Simulation summary

BaLi$_7$Zn [Pmm2] was studied in r²SCAN, where its cell volume V equals 222.1 Å³ and its number of atoms in the cell equals 9.
Within PBE, BaBi$_2$O$_6$ [P$\bar{3}$1m] is found to have a cell volume V (9 atoms) of 162.5 Å³.
Al$_3$NbRh$_2$ [P4/mmm] was studied in r²SCAN, where its cell volume V (6 atoms) equals 86.06 Å³ and its volume per atom equals 14.34 Å³.
Br$_5$Sb [P6$_3$/mmc] was studied in optB86b-vdW, where its cell volume V (Z = 2) equals 435.4 Å³.
Hf$_3$Ir$_6$ScY$_2$ [Immm] was studied in HSE06, where its cell volume V (Z = 2) equals 430.6 Å³ and its volume per atom equals 17.94 Å³.
ordered Ge$_{0.25}$Si$_{0.75}$O$_2$ [P321] was studied in r²SCAN, where its cell volume V (24 atoms) equals 385.7 Å³ and its volume per atom equals 16.07 Å³.
BiGeSbSe$_4$ [Cm] was studied in r2SCAN+rVV10, where its cell volume V (14 atoms) equals 373.6 Å³.
body-centered cubic Li was studied in PBEsol, where its cell volume V equals 40.50 Å³, its number of atoms in the cell equals 2 and its volume per atom equals 20.25 Å³.
Within PBEsol, CaGaSiZn$_2$ [I$\bar{4}$m2] is found to have a cell volume V (Z = 2) of 179.1 Å³.
NaPb3Bi [I4mm] was studied in r²SCAN, where its cell volume V equals 304.5 Å³ and its number of formula units Z equals 2.
Hf$_3$N$_4$ [C2/m] was studied in r²SCAN, where its cell volume V (Z = 2) equals 183.8 Å³ and its volume per atom equals 13.13 Å³.
Within PBEsol, Ga$_5$In$_3$P$_8$ [R3m] is found to have a cell volume V (hexagonal axes) of 1058 Å³ and a number of formula units Z of 3.
Al$_3$As$_6$BiGa$_2$ [P3m1] was studied in PBEsol+SOC, where its cell volume V equals 295.1 Å³ and its number of atoms in the cell equals 12.
I$_4$InLiNa$_2$ [I4/mmm] was studied in HISS+SOC, where its cell volume V (16 atoms) equals 560.5 Å³ and its volume per atom equals 35.03 Å³.
Hg$_4$MgS$_3$Se$_2$ [R3m] was studied in r²SCAN, where its cell volume V (hexagonal axes) equals 800.8 Å³, its number of formula units Z equals 3 and its volume per atom equals 26.69 Å³.
Within LDA, InZn [C2/m] is found to have a cell volume V of 77.36 Å³ and a number of formula units Z of 2.
TaMo5 [P-3m1] was studied in PET-MAD-S 1.6 (machine-learned potential), where its cell volume V equals 96.35 Å³, its number of atoms in the cell equals 6 and its volume per atom equals 16.06 Å³.
Within SevenNet-l3i5+D3(BJ) (machine-learned potential), Cd$_4$SnTe$_5$ [R3m] is found to have a cell volume V (hexagonal axes, 30 atoms) of 1091 Å³.
Within r²SCAN, Gd$_5$Si$_3$ [P6$_3$/mcm] is found to have a cell volume V (Z = 2) of 409.0 Å³ and a volume per atom of 25.56 Å³.
RbN3 [Immm] was studied in r2SCAN+rVV10, where its cell volume V equals 169.3 Å³ and its number of atoms in the cell equals 8.
RuBe2 [P-62m] was studied in r²SCAN, where its cell volume V equals 85.50 Å³ and its number of formula units Z equals 3.
Within HSE06, Ba$_4$O$_{12}$Si$_3$Ti [P1] is found to have a cell volume V (20 atoms) of 331.0 Å³.
Within MACE-MPA-0 (machine-learned potential), Ba4Sn2TiRuO12 [I4/mmm] is found to have a cell volume V of 559.1 Å³ and a number of atoms in the cell of 40.
W3Se5Te [Cm] was studied in rev-vdW-DF2, where its cell volume V equals 388.3 Å³, its number of formula units Z equals 2 and its volume per atom equals 21.57 Å³.